First-principles data

TiPtGe (space group P6̄2m); PET-MAD-S 1.6 (machine-learned potential); unit cell volume (9 atoms): 142.1 Å³
NaTl₂AlF₆ (space group Fm3̄m); PBEsol; unit cell volume: 571.0 Å³; number of formula units Z: 4; volume per atom: 14.28 Å³
HfZr (space group P6̄m2); MACE-MPA-0 (machine-learned potential); unit cell volume (2 atoms): 45.95 Å³; volume per atom: 22.97 Å³
Ga₂GeO₅ (space group Cmcm); r2SCAN; unit cell volume (32 atoms): 343.7 Å³; volume per atom: 10.74 Å³
Ba₅Fe₂Po₂O₆ (space group I4/mmm); r2SCAN; unit cell volume: 644.1 Å³; number of atoms in the cell: 30
SnSi7C8 (space group R3m); PBEsol; unit cell volume (hexagonal axes, 48 atoms): 528.2 Å³
Sr3LaMgIn3 (space group R3m); PET-MAD-S 1.6 (machine-learned potential); unit cell volume (hexagonal axes): 790.0 Å³; number of atoms in the cell: 24
Sr₂Eu₃Ge₁₀ (space group P3̄m1); PBE+U; unit cell volume: 382.5 Å³; number of atoms in the cell: 15; volume per atom: 25.50 Å³
SrPbAsBr (space group Pmm2); PBE+D3(BJ); unit cell volume (4 atoms): 168.9 Å³; volume per atom: 42.22 Å³
Hf2GeO6 (space group C2/c); r2SCAN; unit cell volume (Z = 4): 379.1 Å³
WS₃ (space group P4/ncc); revTPSS; unit cell volume (16 atoms): 416.5 Å³; volume per atom: 26.03 Å³
Ta5N8F (space group C2/m); r2SCAN; unit cell volume (Z = 4): 740.3 Å³
h-BN; r²SCAN+rVV10; unit cell volume (Z = 2): 35.64 Å³
VCo₂Al (space group Fm3̄m); PBEsol; unit cell volume: 183.7 Å³; number of formula units Z: 4
Cs₂HgTe (space group Fm3̄m); r²SCAN+rVV10; unit cell volume: 694.2 Å³; number of formula units Z: 4
LuIr₃Si₇ (space group R3̄c); r2SCAN; unit cell volume (hexagonal axes, Z = 6): 990.7 Å³
ScAu₃ (space group P6₃/mmc); PBE; unit cell volume (8 atoms): 147.5 Å³; volume per atom: 18.44 Å³
CdZnTe₂ (space group R3m); PET-MAD-S 1.6 (machine-learned potential); unit cell volume (hexagonal axes, 12 atoms): 381.1 Å³; volume per atom: 31.76 Å³
Ta₃VGe₂C₂ (space group P3m1); r2SCAN; unit cell volume (Z = 1): 108.6 Å³
MgTl₂S₄ (space group R3̄m); HSE06+D3(BJ); unit cell volume (hexagonal axes, 21 atoms): 495.7 Å³
Ti6CuRu2Zn3 (space group Cmmm); HSE06; unit cell volume: 356.1 Å³; number of formula units Z: 2; volume per atom: 14.84 Å³
BeNiHfS₄ (space group P4₁22); r²SCAN+rVV10; unit cell volume (28 atoms): 485.5 Å³
CaAgP (space group P6₃/mmc); r2SCAN; unit cell volume (Z = 2): 125.0 Å³; volume per atom: 20.83 Å³
ZnGaPO (space group P2); r²SCAN+rVV10; unit cell volume: 505.9 Å³; number of formula units Z: 8